[r2SCAN+U] Ca(V0.375Sc0.625)2O4 in P21/c, random alloy: mixing energy = 10.5 meV/atom, interaction parameter = 0.157 eV per shared site, density = 4.17 g/cm³, volume above Vegard's law = 0.1 %